monoclinic TlAsP2S6 (No. 4) by GGA-PBEsol → conduction-band effective mass 0.44 mₑ
NaSCN·2H2O (P-1) by r²SCAN+rVV10 → conduction-band effective mass 2.00 mₑ
monoclinic K2LiMnO4 (No. 12) by r²SCAN+U → conduction-band effective mass 7.30 mₑ
tetragonal AgAlSiSe4 (No. 82) by LDA → conduction-band effective mass 0.24 mₑ
triclinic ZnPSe2S (No. 2) by r²SCAN+rVV10 → conduction-band effective mass 0.23 mₑ
rhombohedral SrAsH (No. 160) by r²SCAN → conduction-band effective mass 0.38 mₑ
monoclinic RaSn2O2(OH)2 (No. 11) by r²SCAN+rVV10 → conduction-band effective mass 0.83 mₑ
tetragonal AcTh2GeN5 (No. 140) by r²SCAN → conduction-band effective mass 0.92 mₑ
cubic Fr2NaGaCl6 (No. 225) by r²SCAN+rVV10 → conduction-band effective mass 0.49 mₑ
CsBrF4 (C2/c) by r²SCAN → conduction-band effective mass 7.90 mₑ
orthorhombic BaLaAuTe3 (No. 63) by r²SCAN+rVV10 → conduction-band effective mass 0.78 mₑ
triclinic C2H8CdN4O8Re2S2 (No. 2) by r²SCAN+rVV10 → conduction-band effective mass 18.00 mₑ
Cs3LaNp2Se6 (C2/m) by r²SCAN+rVV10 → conduction-band effective mass 0.45 mₑ
orthorhombic Bi2Al4O9 (No. 55) by r²SCAN → conduction-band effective mass 0.60 mₑ
trigonal Ga2Al4O9 (No. 165) by r²SCAN → conduction-band effective mass 0.38 mₑ
chalcopyrite AgGaSe2 by GLLB-SC → conduction-band effective mass 0.09 mₑ
monoclinic K2U2SnTe6 (No. 12) by r²SCAN+rVV10 → conduction-band effective mass 2.90 mₑ
monoclinic Ag2VO(P2O7) (No. 14) by r²SCAN+U → conduction-band effective mass 15.00 mₑ
RbNiO6I (P312) by TASK (remark: doubtful) → conduction-band effective mass 3.12 mₑ
tetragonal LiFeBr4 (No. 82) by r²SCAN+U+rVV10 → conduction-band effective mass 28.00 mₑ
hexagonal MoO3 (No. 173) by r²SCAN → conduction-band effective mass 1.11 mₑ
tetragonal Al5PSb4 (No. 82), at 3 GPa by r²SCAN (remark: doubtful) → conduction-band effective mass 0.33 mₑ
tetragonal SrCr2PaO8 (No. 119) by r²SCAN+U → conduction-band effective mass 2.80 mₑ
Ba2TaNO3 (Cmcm) by LDA (remark: doubtful) → conduction-band effective mass 0.27 mₑ